DFT-r2SCAN run on KUO₃I (space group P2₁/m, no. 11) finished: me* = 24.00 m0
r²SCAN with spin–orbit coupling run on Ga₈BiAs₇ (space group F-43m, no. 216), p-type conduction (remark: The undoped crystal's own electrons and holes change the coefficient by 10 μV/K or more up to 10¹⁹ per cm³ at 300 K, up to 10¹⁹ at 600 K and up to 10²⁰ at 900 K, and the second set's often at heavier doping and lower temperature too. Those values, of which some even have their sign reversed, hang on the gap, and on giving electrons and holes the same relaxation time. r2SCAN can close a real gap) finished: peak τ-scaled power factor σS²/τ at 600 K under the constraint abs(S) ≥ 100 μV K⁻¹ = 13 ×10¹⁰ W/(m K² s)
DFT-r2SCAN run on Ta₈Nb (space group I4/mmm, no. 139) finished: bulk elastic modulus = 200 GPa
r²SCAN+rVV10 run on film of hexagonal magnesium (0001) on tetragonal Ti₄O₅ (001) finished: separation work = 1.03 J/m^2, shortest nearest-neighbor distance across the interface = 2.15 Å, Φ(Mg) − Φ(Ti₄O₅) = 1.83 eV
DFT-r2SCAN run on Cr₄ZnGa (space group P4/nmm, no. 129) (remark: not the ground state; doubtful: the cells may be in different spin or electronic states, so their differences needn't come from the stated change) finished: elastic modulus C33 = 202.8 GPa, elastic modulus C44 = 117.9 GPa
DFT-r2SCAN run on Mg₂B₂O₅ (space group P-1, no. 2), Vac(B)⁰ center, Wyckoff position 2i (0.16, 0.12, 0.83), B-rich limit finished: defect formation energy (no ionic relaxation) = 11.37 eV, change in total magnetization = 1 Bohr magnetons
r²SCAN+U+rVV10 run on Mn2Sb3O5I3 (space group P-1) finished: mean atoms-in-molecules (AIM) charge on Mn = 1.48 e, mean atoms-in-molecules (AIM) charge on Sb = 1.82 e, mean atoms-in-molecules (AIM) charge on O = -1.33 e, mean atoms-in-molecules (AIM) charge on I = -0.59 e
r²SCAN shifted to the HSE06 gap with spin–orbit coupling run on Y₂H₂IBr₃ (space group P3m1, no. 156) finished: direct absorption onset at α = 1 μm⁻¹ = 3.97 eV, calculated optical absorption onset relative to Eg = 0.22 eV, direct absorption onset at α = 10 μm⁻¹ = 4.29 eV, direct absorption coefficient at 589 nm = 0.00 per μm, ideal solar cell efficiency η (thickness L = 0.5 μm, direct absorption) = 0.1 %
DFT-HSE06 run on Zn₂Si₂SbAs₃ (space group C2, no. 5), Al(Si) center finished: acceptor ionization energy (0/-) = 0.02 eV, transition level ε(0/-) measured down from the CBM = 1.36 eV
DFT-r2SCAN run on Li₃Y₂PuSe₆ (space group C2/m, no. 12) finished: unsigned on-site spin magnetic moment (Pu, w/ SOC) = 4.62 Bohr magnetons
DFT-HSE06 run on KNa₂O(OH) (space group I4mm, no. 107), C(O) center, at (0, 0, 0.36), Wyckoff 2a finished: transition level ε(2+/+) measured from the VBM = 1.35 eV, transition level ε(2+/+) measured down from the CBM = 2.50 eV, transition level ε(+/-) measured from the VBM = 3.09 eV, transition level ε(+/-) measured down from the CBM = 0.75 eV, transition level ε(-/2-) measured from the VBM = 3.84 eV, transition level ε(-/2-) measured down from the CBM = 0.01 eV
DFT-HSE06 run on CaCuAs (space group Pnma, no. 62) finished: calculated band gap Eg = 0.59 eV
PBEsol+DMFT run on rock-salt TiN (space group Fm-3m, no. 225) finished: largest long-lived d-shell local moment in the paramagnetic state = 0.064 Bohr magnetons, highest instantaneous on-site magnetic moment of the d electrons = 1.426 Bohr magnetons, quasiparticle mass enhancement 1/Z = 1.184
r²SCAN+rVV10 run on Ca₂LaIr (space group Cmcm, no. 63), (010) facet finished: E_vac − EF = 2.92 eV
HSE06 with spin-orbit coupling where it matters, at 300 K run on Sn₅PoTe₄ (space group I4/m, no. 87), carriers: electrons finished: electron density-of-states effective mass (HSE06) = 1.08 m0
r²SCAN+rVV10 run on Ba₂ZrS₄ (space group P2₁/m, no. 11) finished: me* = 0.75 m0